First-principles data

* InSnCu2 intermetallic (P-3m1), m/n superlattice, m = 2, n = 2: PBEsol calculated band gap 0.00 eV
* Br2Cs4NNa (R-3m): HSE06 calculated band gap 0.00 eV
* InPTeZn (Pmn21): HSE06 calculated band gap 1.67 eV
* lanthanum rhodium oxide (La3RhO6) (R-3): HSE06 calculated band gap 3.28 eV
* MoBr2Cl (Pmmn): HSE06 calculated band gap 3.16 eV
* Fe6Ni5Pt intermetallic (Cmmm): HSE06 calculated band gap 0.00 eV
* Hf2PdAl3 intermetallic (P63/mmc): r2SCAN calculated band gap 0.00 eV
* iridium platinum phosphide (Ir2Pt3P10) (P21/c): HSE06 calculated band gap 1.46 eV
* Mg3ZnO4 (Pmmm), -1% uniaxial strain along [010]: LAK calculated band gap 4.02 eV
* InO4P (I41/amd): AM05 calculated band gap 3.22 eV [expt.: InO4P (orthorhombic, Cmcm): band gap 4.5 eV]
* Ba2Ag4Sn2SeS5Te2 (P1): vdW-DF calculated band gap 0.61 eV
* Mn6OF11 (Cm): HSE06 calculated band gap 1.77 eV
* magnesium hafnium platinum antimonide (MgHfPt2Sb2) (I-42d): HSE06 calculated band gap 0.17 eV
* BrH2La (R-3m): HSE06 calculated band gap 3.16 eV
* bismuth gallium aluminum arsenide (BiGa2Al3As6) (P3m1): PBEsol+SOC calculated band gap 0.00 eV
* Ti2NiPt intermetallic (P4/mmm): r2SCAN calculated band gap 0.00 eV